Calculated properties

ZnSn(BO3)2 (R-3) (at 300 K) was studied in DFT-r2SCAN, where its κL equals 10 W/m·K, its lattice thermal conductivity κ_pure of isotopically pure material equals 11 W/m·K, its phonon thermal conductivity for a grain size of 100 nm equals 6.6 W/m·K, its phonon thermal diffusivity equals 3.8 mm²/s, its isochoric heat capacity per unit volume equals 2.69 MJ/(m³ K) and its anharmonic phonon line width in % of frequency (heat-capacity-weighted average) equals 1.2.

sibirskite (CaBO2(OH)) was studied in r2SCAN shifted to the HSE06 gap, where its index of refraction at 589 nm for light polarized 33° from the c-axis equals 1.58, its refractive index for 589 nm light polarised at an angle of 54° to the a-axis equals 1.66 and its refractive index at 589 nm for light polarized along b equals 1.66. When it is measured, the refractive index is 1.555 (sibirskite, at 589 nm, least principal value).

Li2AgInCl6 (R3) was studied in DFT-r2SCAN, where its energy above the convex hull equals 8 meV/atom, its E_coh equals 3.13 eV atom⁻¹ and its D_calc equals 3.43 g/cc.

Within DFT-r2SCAN, Co5Zn (P-62m) is found to have a volume-specific absorption cross-section σ_abs/V of a small sphere in H₂O (400–700 nm) of 13 μm²/μm³ and a volume-specific absorption cross-section σ_abs/V of a small sphere in H₂O (700–1350 nm) of 3.8 μm²/μm³.